{"formula": "Bi3CuS6Sr", "sg": "Pmc21", "case": "temp. 300 K", "xc": "r2SCAN", "median speed of heat-carrying phonons along the lowest-κ direction [km s⁻¹]": 1.4, "median heat-carrier lifetime in the least thermally conductive direction [ps]": 21}